crystal & space group & functional & result \\
\hline
BaHgPb & P6_3mc & r²SCAN & density ρ 8.81 g/cm³; ΔE vs. competing phases -11 meV/atom; cohesive energy 2.42 eV per atom; total density of states (TDOS) at EF 0.09 per eV per atom \\
Mn3Pd5 & Cmmm & GGA-PBE & density ρ 9.70 g/cm³; ΔE vs. competing phases 2 meV/atom; cohesive energy 4.05 eV per atom; total density of states (TDOS) at EF 0.45 per eV per atom \\
ReOs3B2 & P3m1 & r²SCAN & density ρ 18.64 g/cm³; ΔE vs. competing phases 61 meV/atom; cohesive energy 7.55 eV per atom; total density of states (TDOS) at EF 0.38 per eV per atom \\
LiAlSe2 & P2_12_12_1 & r²SCAN & density ρ 3.33 g/cm³; ΔE vs. competing phases 42 meV/atom; cohesive energy 3.78 eV per atom \\